C₃₀H₂₂ (#2) by r2SCAN+rVV10 -> heat of formation 0.02 eV atom⁻¹